DFT results

- Pd₈Mg₂Sb (C2/m, No. 12), 121Sb Mössbauer effect: DFT (r2SCAN) δ(Sb) relative to InSb 1.43 mm/s, Sb quadrupole coupling constant 3.90 mm/s, principal component of the electric field gradient at the antimony site -8.90 ×10²¹ V/m², ηQ(Sb) 0.30